DFT results

We ran r2SCAN on MgRu2Ge (space group Fm-3m) and found that its ρ_calc is 8.98 g cm⁻³, its decomposition energy (negative if stable) is 115 meV atom⁻¹, its atomization energy per atom is 4.71 eV per atom and its D(E_F) is 0.86 per eV per atom.

When NiAs-type CoSb is calculated with r2SCAN, the ρ_calc is 8.97 g cm⁻³ and the D(E_F) is 0.489 per eV per atom. Experiment gives it a density of 8.8 g/cm³.

We ran r²SCAN+U on Na2MnO3 (space group C2/m) and found that its ρ_calc is 4.00 g cm⁻³ and its decomposition energy (negative if stable) is -76 meV atom⁻¹.

When LuCo4P3 (space group P4/mmm) is calculated with PBE, the ρ_calc is 8.30 g cm⁻³, the atomization energy per atom is 5.17 eV per atom and the D(E_F) is 0.65 per eV per atom.

We ran r2SCAN on K2Si2O5 (space group C2/c, no. 15) and found that its ρ_calc is 2.68 g cm⁻³ and its atomization energy per atom is 5.45 eV per atom. As measured, K2Si2O5 (amorphous) has a density of 2.468 g/cm³.

When CaBeSbH (space group P3m1, no. 156) is calculated with PBE, the ρ_calc is 4.10 g cm⁻³, the decomposition energy (negative if stable) is -75 meV atom⁻¹ and the atomization energy per atom is 3.21 eV per atom.

When Ra2SrMoO6 (space group C2/m, no. 12) is calculated with r2SCAN, the ρ_calc is 7.44 g cm⁻³ and the atomization energy per atom is 5.56 eV per atom.

When Li7Mo4N8 (space group R-3m, no. 166) is calculated with r2SCAN, the ρ_calc is 5.35 g cm⁻³, the decomposition energy (negative if stable) is -31 meV atom⁻¹, the atomization energy per atom is 4.56 eV per atom and the D(E_F) is 0.09 per eV per atom.

We ran r2SCAN on Fe3GeTe (space group P-6m2, no. 187) and found that its ρ_calc is 7.61 g cm⁻³, its decomposition energy (negative if stable) is 153 meV atom⁻¹, its atomization energy per atom is 3.97 eV per atom and its D(E_F) is 0.48 per eV per atom.

When antiperovskite Mn3PdN (space group Pm-3m) is calculated with r2SCAN, the ρ_calc is 7.52 g cm⁻³, the decomposition energy (negative if stable) is -31 meV atom⁻¹, the atomization energy per atom is 4.26 eV per atom and the D(E_F) is 0.39 per eV per atom.

When MnFeO2 (space group Pmc2_1, no. 26) is calculated with r²SCAN+U, the ρ_calc is 4.62 g cm⁻³ and the decomposition energy (negative if stable) is 57 meV atom⁻¹.

We ran r2SCAN on SrPd2Ga2 (space group I4/mmm) and found that its ρ_calc is 7.25 g cm⁻³, its decomposition energy (negative if stable) is 33 meV atom⁻¹, its atomization energy per atom is 3.87 eV per atom and its D(E_F) is 0.51 per eV per atom.

We ran r²SCAN+rVV10 on CsPd2Sb2 (space group C2/m, no. 12) and found that its ρ_calc is 6.59 g cm⁻³, its decomposition energy (negative if stable) is 35 meV atom⁻¹, its atomization energy per atom is 3.56 eV per atom and its D(E_F) is 0.35 per eV per atom.

When K2TlF3 (space group I4/mmm, no. 139) is calculated with r²SCAN+rVV10, the ρ_calc is 4.85 g cm⁻³, the decomposition energy (negative if stable) is 26 meV atom⁻¹ and the atomization energy per atom is 3.72 eV per atom.

When OsSi4As3P (space group P1, no. 1) is calculated with r2SCAN, the ρ_calc is 5.62 g cm⁻³ and the atomization energy per atom is 4.54 eV per atom.

We ran r²SCAN+rVV10 on CeSiO4 (space group Cmcm, no. 63) and found that its ρ_calc is 5.15 g cm⁻³, its decomposition energy (negative if stable) is 91 meV atom⁻¹ and its atomization energy per atom is 6.75 eV per atom.

We ran r2SCAN on Zr2NS (space group P6_3/mmc, no. 194) and found that its ρ_calc is 6.33 g cm⁻³, its decomposition energy (negative if stable) is 75 meV atom⁻¹, its atomization energy per atom is 6.60 eV per atom and its D(E_F) is 0.38 per eV per atom.

When Yb4Sb2O (space group I4/mmm, no. 139) is calculated with r²SCAN+rVV10, the ρ_calc is 9.34 g cm⁻³, the decomposition energy (negative if stable) is -41 meV atom⁻¹, the atomization energy per atom is 4.32 eV per atom and the D(E_F) is 0.13 per eV per atom.

When hexagonal La2O2S (space group P-3m1, no. 164) is calculated with r2SCAN, the ρ_calc is 5.72 g cm⁻³, the decomposition energy (negative if stable) is -121 meV atom⁻¹ and the atomization energy per atom is 6.76 eV per atom. Experiment gives it a density of 5730 kg/m³, or 5.73 g/cm³.

When CsCl-type TiRe is calculated with r2SCAN, the ρ_calc is 13.00 g cm⁻³, the atomization energy per atom is 6.54 eV per atom and the D(E_F) is 0.71 per eV per atom.

We ran r²SCAN+rVV10 on Cs2BaMgCl6 (space group Fm-3m, no. 225) and found that its ρ_calc is 3.29 g cm⁻³, its decomposition energy (negative if stable) is 50 meV atom⁻¹ and its atomization energy per atom is 3.85 eV per atom.

When CsLiSO4 (space group P31c, no. 159) is calculated with r2SCAN, the ρ_calc is 3.42 g cm⁻³, the decomposition energy (negative if stable) is 10 meV atom⁻¹ and the atomization energy per atom is 4.42 eV per atom.

When Cs4HgTe2I2 (space group I4/mmm) is calculated with r²SCAN+rVV10, the ρ_calc is 4.85 g cm⁻³, the decomposition energy (negative if stable) is 65 meV atom⁻¹ and the atomization energy per atom is 2.57 eV per atom.

We ran r²SCAN+U on LiCuVF7 (space group P-1) and found that its ρ_calc is 3.76 g cm⁻³ and its decomposition energy (negative if stable) is 26 meV atom⁻¹.